1. C₁₉H₁₁NO₂RuS (space group No. 2): HSE06 calculated smallest direct gap 3.24 eV, calculated energy gap including spin-orbit interaction 3.22 eV
2. CaPdBN (space group P4/nmm), Ca migration by the interstitial mechanism, path: the easiest: r2SCAN on a learned potential's paths E_mig 1.01 eV
3. Cs₂AcPuS₄ (space group No. 10): r2SCAN+rVV10 modulus of the Pu atomic spin moment with SO coupling 4.59 μB, net μ_spin (SOC) 4.85 μB per formula unit
4. PrPd5Al2 (space group I4/mmm): r²SCAN E_f -0.90 eV/atom
5. FeZnAl₂ (space group No. 123): r²SCAN volume 13.2 Å^3/atom
6. Ta4NbRu3 (space group P4/mmm): r²SCAN bare conduction-electron plasma energy E_p 4.05 eV, minimum unscreened plasma energy over polarizations 3.96 eV, energy of the lowest plasmon mode 15.75 eV, solar absorptivity of the opaque material 39 %, daylight transmission at 10 nm thickness 11 %, energy width ΔE of the hyperbolic window 0.00 eV
7. MgIr₄Zn₂Sn (space group No. 123): r²SCAN DOS at E_F 0.23 per eV per atom
8. TaY in contact with amorphous Al₂O₃: r²SCAN (remark: a learned potential made the glass) vacuum WF of the gate electrode with the dielectric removed 2.93 eV, unrelaxed interfacial separation energy per unit area 3.20 J/m²
9. RuAsSe (space group No. 4), V_As center, Wyckoff site 2a, (x, y, z) = (0.35, 0.63, 0.38), atomic chemical potentials minimizing the defect formation energy: r2SCAN with HSE06 band edges formation energy with the Fermi level at midgap 2.56 eV
10. SrCa2Ti2O7 (space group Cmc21): r²SCAN magnetic moment per atom 0.00 Bohr magnetons per atom
11. zinc telluride (ZnTe), Tb_Zn center, in the growth regime where the defect forms most readily: r2SCAN+rVV10 with HSE06 band edges ΔE_f(q = +1) with the Fermi energy at the VBM 0.65 eV, ΔE_f(q = -1) with the Fermi energy at the VBM 4.71 eV, ΔE_f(q = -2) with the Fermi energy at the VBM 7.52 eV, ΔE_f(q = -3) with the Fermi energy at the VBM 10.02 eV
12. CuPN2 (space group I-42d), -0.8% biaxial strain in the (100) plane: DD-PBE0 calculated band gap 3.17 eV
13. Rh₅Ir₆Cu (space group No. 71): r²SCAN Bader partial charge averaged over Rh sites 0.11 e, Bader partial charge averaged over Ir sites -0.15 e, Bader partial charge averaged over Cu sites 0.36 e
14. Co₅Si₃ (space group No. 193): the RPA on formation and cohesion (on r2SCAN's orbitals) (remark: from ferromagnetic hcp Co) RPA formation energy -0.235 eV/atom
15. Rb₂BO₂(OH) (space group No. 62): r²SCAN hull distance 0.0 meV/atom, cohesive energy E_c 4.65 eV/atom, D_calc 3.39 g/cm³
16. AgGaSiSe₄ (space group No. 82): r2SCAN+rVV10 number of 4p electrons per selenium atom in filled states 4.5, centroid of the occupied Se 4p PDOS (E_VBM = 0) -2.57 eV
17. SrGa4O7 (space group Pmn21): r²SCAN electron effective mass along [001] 0.36 m_e, m_e* along b 0.36 m_e, electron effective mass along the a axis 0.37 m_e
18. AgAl₃As₂Se₂ (space group No. 115): r2SCAN with spin–orbit coupling intrinsic Seebeck coefficient at 900 K with DOS scattering -862 μV/K
19. Zr₃Te₄ (space group No. 12): r2SCAN+rVV10 E_f -1.06 eV/atom
20. CaSc2Rh3 (space group P4/mmm): r²SCAN incompressibility 114 GPa
21. PrPdZn (space group No. 189): r²SCAN Pr root mean square displacement (1D RMSD) at 0 K 0.038 Å, Pd root mean square displacement (1D RMSD) at 0 K 0.043 Å, Zn root mean square displacement (1D RMSD) at 0 K 0.051 Å
22. Hf₂TiO₅ (space group No. 36): r²SCAN volume 13.7 Å^3/atom
23. Zr4Co3Ga16 (space group P4/mmm): r²SCAN Zr 4d projected DOS at the Fermi level (states/eV per Zr atom) 0.72, Co 3d projected DOS at the Fermi level (states/eV per Co atom) 0.67, Ga 4s projected DOS at the Fermi level (states/eV per Ga atom) 0.035, Ga 4p projected DOS at the Fermi level (states/eV per Ga atom) 0.14
24. La₄N₂S₃ (space group No. 15): r²SCAN hull distance 0.0 meV/atom, cohesive energy E_c 6.01 eV/atom, D_calc 5.28 g/cm³
25. SmPd3S4 (space group Pm-3n): r²SCAN bare conduction-electron plasma energy E_p 2.50 eV, energy of the lowest plasmon mode 19.24 eV, solar absorptivity of the opaque material 62 %, daylight transmission at 10 nm thickness 36 %, mean imaginary dielectric constant ε₂ due to interband transitions at wavelengths of 800 to 2500 nm 7.5
26. Rb₂ScSbTe₄ (space group No. 10): vdW-DF-cx volume 35.4 Å^3/atom
27. CaGa2Se2S2 (space group Cccm), holes: HSE06 with spin–orbit coupling S at carrier concentration 1e+18 cm⁻³ and T = 300 K 528 μV/K, S at carrier concentration 1e+19 cm⁻³ and T = 300 K 332 μV/K, S at carrier concentration 1e+20 cm⁻³ and T = 300 K 151 μV/K, S at carrier concentration 1e+21 cm⁻³ and T = 300 K 40 μV/K
28. Ta₅CrFe₄ (space group No. 123): r²SCAN DOS at E_F 0.58 per eV per atom
29. C₂₄H₃₂N₆O₂S₄ (space group No. 2): r2SCAN+rVV10 shifted to the HSE06 gap refractive index at 589 nm at 47° to the c axis 1.76, refractive index at 589 nm in a direction 33° from the b axis 1.94, n(589 nm) at 33° from the a axis 2.47
30. MoAuZn (space group No. 99): PBEsol ρ_0λ within the basal plane 8.194 10⁻¹⁶ Ω m², ρ × λ parallel to the c axis 13.16 10⁻¹⁶ Ω m², Poisson's ratio (Voigt–Reuss–Hill average) 0.352, longitudinal wave speed c_L in a polycrystal 4.462 km/s, isotropic aggregate V_S 2.135 km/s, elastic Debye temperature θ_D 288.6 K
31. GaAlAsSb (space group No. 25): r²SCAN (remark: without LO-TO splitting) highest optical phonon frequency at Γ 349 cm⁻¹
32. SiO₂ glass, La_Si center: HSE06 (remark: this method missed its lab check; a learned potential made the glass; HSE06 spreads holes too much in silica) spread (1σ) across sites of the vertical defect level above E_v for charge 0 to -1 0.41 eV, spread (1σ) across sites of the vertical defect level above E_v for charge -1 to 0 0.10 eV